HSE06 run on ordered RbBr0.5I0.5 [R-3m] finished: unit cell volume (hexagonal axes, 12 atoms) = 562.5 Å³
MACE-MPA-0 (machine-learned potential) run on CuGaSTe [Cc] finished: volume of the conventional unit cell = 375.4 Å³, number of atoms in the cell = 16
r2SCAN+SOC run on AlAsIn3P3 [Pmm2] finished: unit cell volume = 199.5 Å³, number of atoms in the cell = 8
SevenNet-l3i5 (machine-learned potential) run on SrCu2SbF8 [P-1] finished: cell volume V (12 atoms) = 175.7 Å³